Calculated properties

ordered PdGa₀.₂₅Al₀.₇₅ (R3̄m)
functional: r²SCAN
remark: metallic, and in good metals electrons carry most of the heat
bulk/shear modulus ratio: 3.26
compressional wave velocity: 5.34 km s⁻¹
speed of sound (transverse waves): 2.49 km s⁻¹
average elastic wave velocity vm: 2.80 km s⁻¹
Debye temperature: 344 K
κ_min: 0.98 W m-1 K-1

Mg₃Mo₂Al₁₈ (Fd3̄m)
functional: r²SCAN
formation energy: -0.16 eV atom⁻¹

LaCu4In8 (I4/mmm)
functional: r²SCAN
optical reflectivity R at 450 nm: 71 %
optical reflectivity R at 550 nm: 71 %
optical reflectivity R at 633 nm: 74 %
optical reflectivity R at 650 nm: 74 %

LiTlS (P4/nmm), chlorine incorporated on the sulfur sublattice, defect formation energy minimized over growth conditions
functional: r2SCAN+rVV10 with HSE06 band edges
formation energy in the +1 charge state with the Fermi level at the valence band maximum: -0.90 eV
formation energy in the 0 charge state with the Fermi level at the valence band maximum: 0.60 eV

AgAl₃As₂Te₂ (P4̄m2), nickel incorporated on the aluminum sublattice, 1d (0, 0, 0.5), growth limit minimizing the defect's ΔHf
functional: r2SCAN+rVV10 with HSE06 band edges
remark: further charges may be stable
formation energy with the Fermi level at midgap: 1.01 eV

CsK₂HgBr₅ (Immm)
functional: r2SCAN+rVV10
Hg–Br nearest-neighbor distance: 2.69 Å
K–Br nearest-neighbor distance: 3.18 Å
Cs–Br nearest-neighbor distance: 3.91 Å

CsBiSTe (R3m)
functional: DFT-LDA
formation energy: -0.73 eV atom⁻¹

Mo₄CrGe₃ (I4/mcm), (112) surface plane
functional: r²SCAN
γ_surf: 1.84 J m⁻²

Rh₃AuB (R3̄m)
functional: r²SCAN
average Bader volume of Rh: 14.4 Å^3
average Bader volume of Au: 17.9 Å^3
average Bader volume of B: 6.3 Å^3

HoPo (Fm3̄m), (100) surface plane, HoPo termination above HoPo
functional: r2SCAN+rVV10
workfunction: 3.34 eV

Ca₂Pt₂Ga (C2/c), (001) surface plane, Ga termination above Ca and, on the other side, Ca termination above 2 Pt
functional: r²SCAN
mean surface energy γ: 1.13 J m⁻²
average of the principal surface stresses (mean of both faces, tension positive): 1.3 N/m

MnNi₁₄Zn (Amm2)
functional: r²SCAN
computed electronic band gap: 0.00 eV

MgCoSi2O6 (C2/c)
functional: HSE
computed minimum direct band gap: 4.53 eV

HgOsO₄ (C2/c)
functional: r2SCAN+rVV10
volume-normalized absorption cross section of a small nanosphere in water (400–700 nm): 18 μm²/μm³
volume-normalized absorption cross section of a small nanosphere in water (700–1350 nm): 3.8 μm²/μm³

Ca₃Ni₂As₃ (Cmcm)
functional: r²SCAN
product of resistivity and electron mean free path along the least favourable axis: 43.9 ×10⁻¹⁶ Ω m²

FeThBr₆ (C2/c)
functional: r2SCAN+U+rVV10
formation energy relative to the convex hull: 51 meV/atom
crystal density: 4.90 g/cm3
E_form (SOC): -1.497 eV atom⁻¹